Computed values

R-3 ZnSnF6(11-20) on Amm2 BaTiO3(100), fit 2 was studied in r2SCAN+rVV10 with HSE06 band edges, where its ΔEv (film relative to the substrate) equals -3.44 eV and its ΔEc (film relative to the substrate) equals -0.633 eV.